Calculated properties

r2SCAN gives B1 Cu2 La1 Rh2 (#35) an energy above the hull (EAH) of 25 meV/atom, an E_coh of 5.30 eV/atom, a DOS(EF) of 0.41 per eV per atom, a band-structure Sommerfeld coefficient γ_band of 5.82 mJ/(mol K²) and a mass density of 8.92 g/cc.